DFT results

According to r2SCAN meta-GGA, NiPt (Cmcm) has a theoretical band gap with spin-orbit coupling of 0.00 eV. In the lab, Pt0.5Ni0.5 (alloy, disordered fcc, Fm-3m) shows a band gap of 0 eV (a metal, no gap). According to HSEsol, ordered Mg0.25Zn0.75Te0.9375Se0.0625 (Cm, monoclinic) has a theoretical band gap with spin-orbit coupling of 2.01 eV, a density of 5.18 g/cm³ and an energy above competing phases of 23 meV/atom. At the HSE06 hybrid DFT level, U3SrK4O12 (Im-3m, cubic) shows a theoretical band gap with spin-orbit coupling of 3.23 eV. At the r2SCAN meta-GGA level, SnNi5As (P4/mmm, tetragonal) shows a theoretical band gap with spin-orbit coupling of 0.00 eV. At the HSEsol level, Pt5Mg5BiAgLa12O36 (P-1, triclinic) shows a theoretical band gap with spin-orbit coupling of 2.93 eV, a density of 8.07 g/cm³ and an energy above competing phases of 30 meV/atom. At the HSE06 hybrid DFT level, Hg3B2F8 (R-3m, rhombohedral) shows a theoretical band gap with spin-orbit coupling of 0.00 eV. According to HSE06 hybrid DFT, Bi2PtSe (R-3m, rhombohedral) has a theoretical band gap with spin-orbit coupling of 0.00 eV. At the HSE06 hybrid DFT level, Rb4PbU3O12 (Im-3m) shows a theoretical band gap with spin-orbit coupling of 3.05 eV. At the HSE06 hybrid DFT level, a random mixed crystal of In0.367Al0.633N (P6_3mc, hexagonal) shows a theoretical band gap with spin-orbit coupling of 3.00 eV and a theoretical gap bowing of 3.42 eV. At the r2SCAN meta-GGA level, Sn4Cu4Er3 (Immm, orthorhombic) (remark: 4f levels left out) shows a theoretical band gap with spin-orbit coupling of 0.00 eV. At the HSE06 hybrid DFT level, a random mixed crystal of Al0.369Ga0.631P (F-43m, cubic) shows a theoretical band gap with spin-orbit coupling of 2.25 eV, a least direct gap at the points calculated of 3.20 eV and a theoretical gap bowing of 0.06 eV. According to r2SCAN meta-GGA, VPdPt2 (P4/mmm) has a theoretical band gap with spin-orbit coupling of 0.00 eV. According to HSE06 hybrid DFT, SnYSe (I4/mmm, tetragonal) has a theoretical band gap with spin-orbit coupling of 0.00 eV. According to r2SCAN meta-GGA, NiRuRhIr (R3m) has a theoretical band gap with spin-orbit coupling of 0.00 eV. At the r²SCANh level, Al3Mg8Cu4TlSe16 (P-4m2, tetragonal) shows a theoretical band gap with spin-orbit coupling of 1.67 eV, a density of 4.26 g/cm³ and an energy above competing phases of 23 meV/atom. At the HSE06 hybrid DFT level, IrLaCl (P-3m1, trigonal) shows a theoretical band gap with spin-orbit coupling of 0.00 eV. According to r2SCAN meta-GGA, PtPdScY (Amm2, orthorhombic) has a theoretical band gap with spin-orbit coupling of 0.00 eV. At the HSE06 hybrid DFT level, Mg2ZnTe3O12 (P-31m) shows a theoretical band gap with spin-orbit coupling of 3.31 eV, a density of 5.74 g/cm³ and an energy above competing phases of 50 meV/atom. At the HSE06 hybrid DFT level, La5SbTe5 (C2/m, monoclinic) shows a theoretical band gap with spin-orbit coupling of 0.00 eV. At the r2SCAN meta-GGA level, Au5Pd3 (Cmmm, orthorhombic) shows a theoretical band gap with spin-orbit coupling of 0.00 eV. At the r2SCAN meta-GGA level, Zr2UCa3N6 (C2/m, monoclinic) shows a theoretical band gap with spin-orbit coupling of 0.00 eV. According to HSE06 hybrid DFT, a random mixed crystal of Cu0.9Ag0.1InTe2 (I-42d, tetragonal) has a theoretical band gap with spin-orbit coupling of 0.83 eV and a theoretical gap bowing of 0.13 eV. At the HSE06 hybrid DFT level, a random alloy of Y0.5La1.5O3 (Ia-3) shows a theoretical band gap with spin-orbit coupling of 4.99 eV, a theoretical least direct gap of 5.17 eV and a theoretical gap bowing of 0.60 eV. At the r²SCAN+rVV10 level, Ce2AsTe3 (P-4m2, tetragonal) shows a theoretical band gap with spin-orbit coupling of 0.00 eV.